Calculated properties

Within DFT-LDA, Nb7Cr (space group I4/mmm, no. 139) is found to have a cell volume (16 atoms) of 262.6 Å³.

SbInSe3 (space group R3c, no. 161) was studied in vdW-DF, where its unit cell volume (hexagonal axes) equals 933.4 Å³ and its number of atoms in the cell equals 30.

Within HSE06 hybrid DFT, Cd3HgBe2Te6 (space group P3m1, no. 156) is found to have a unit cell volume (12 atoms) of 370.5 Å³ and a volume per atom of 30.88 Å³.

Within r2SCAN+rVV10, Bi2Cr5O18 (space group C2, no. 5) is found to have a unit cell volume (Z = 2) of 749.0 Å³.

Ba4Ru3O10 (space group Cmce) was studied in AM05, where its cell volume equals 981.9 Å³ and its number of formula units Z equals 4.

Within r2SCAN meta-GGA, Hg5Se4Te (space group R3m, no. 160) is found to have a volume of the conventional unit cell (hexagonal axes, 30 atoms) of 924.9 Å³.

Within r2SCAN+D4, C17H22B10 (space group P-1, no. 2) (remark: doubtful: the cell isn't fully relaxed) is found to have a unit cell volume of 895.3 Å³ and a number of atoms in the cell of 98.

K2Hf2SnO7 (space group Pnma, no. 62) was studied in r2SCAN meta-GGA, where its cell volume V (48 atoms) equals 687.4 Å³.

Within r2SCAN meta-GGA, MgGa2Se2S2 (space group C2, no. 5) is found to have a cell volume V (Z = 2) of 334.3 Å³ and a volume per atom of 23.88 Å³.

HfNb2WP4 (space group Pmm2, no. 25) was studied in r2SCAN+SOC, where its unit-cell volume equals 128.0 Å³ and its number of atoms in the cell equals 8.

Within r2SCAN meta-GGA, yttrium oxyselenide (Y2O2Se) (space group P-3m1, no. 164) is found to have a volume of the unit cell (Z = 1) of 86.60 Å³ and a volume per atom of 17.32 Å³.

PtNiSi2 (space group P4mm, no. 99) was studied in r2SCAN meta-GGA, where its unit cell volume (Z = 1) equals 52.20 Å³.

ScAl3N4 (space group Pm-3m, no. 221) was studied in DFT-LDA, where its cell volume V equals 71.54 Å³ and its number of atoms in the cell equals 8.

Al3NP2 (space group Imm2, no. 44) was studied in DFT (PBEsol), where its unit cell volume (12 atoms) equals 197.4 Å³.

Within PET-OMat-S (machine-learned potential), AuBiIn (space group F-43m, no. 216) is found to have a conventional cell volume of 329.2 Å³, a number of formula units Z of 4 and a volume per atom of 27.43 Å³.

SbBr3 (space group P212121) was studied in r2SCAN+rVV10, where its cell volume equals 535.7 Å³ and its number of atoms in the cell equals 16.

Mg3ZnTi2Si2O12 (space group P1, no. 1) was studied in LAK, where its volume of the conventional unit cell equals 223.2 Å³ and its number of formula units Z equals 1.

sulfur(IV) oxide (SO2) (space group Aea2, no. 41) was studied in rVV10 (remark: doubtful: two programs disagree under rVV10), where its unit cell volume (Z = 4) equals 205.5 Å³ and its volume per atom equals 17.13 Å³.

In(NH3)2HF2 (space group C2/m, no. 12) was studied in HSE06+D3, where its conventional cell volume (Z = 2) equals 219.4 Å³.

antimony tritelluride (Sb2Te3) (space group R-3m, no. 166) was studied in DFT (PBEsol), where its unit cell volume (hexagonal axes) equals 472.3 Å³ and its number of atoms in the cell equals 15.

Ga2AsN (space group Cm, no. 8) was studied in DFT (PBEsol), where its unit cell volume equals 387.2 Å³ and its number of atoms in the cell equals 24.

Within r2SCAN meta-GGA, Th35N36 (space group P4/mmm, no. 123) is found to have a conventional cell volume of 1241 Å³ and a number of atoms in the cell of 71.

Within PET-OMat-S (machine-learned potential), RuAl8 (space group I4/mmm, no. 139) is found to have a cell volume of 280.9 Å³ and a number of formula units Z of 2.

Within PET-OMAD-S (machine-learned potential), WMo2 (space group I4/mmm, no. 139) is found to have a unit-cell volume (6 atoms) of 92.72 Å³.